Calculated properties

compound, space group, method, computed minimum direct band gap (G0W0+SOC) [eV], computed difference between the direct and fundamental band gaps (G0W0+SOC) [eV]
PbB₄O₇ (lead tetraborate), "Pmn2₁, #31", G0W0 from r²SCAN (with r²SCAN's spin-orbit coupling added), 6.72, 0.59
Ac3BiS3, P213, G0W0 from r²SCAN (with r²SCAN's spin-orbit coupling added), 1.66, 0.00
chalcopyrite BeGeN₂, -, G0W0 from r²SCAN (with r²SCAN's spin-orbit coupling added), 5.06, 0.06
Mg₂Al₂S₅, "P3̄m1, #164", G0W0 from r²SCAN, 3.98, 0.14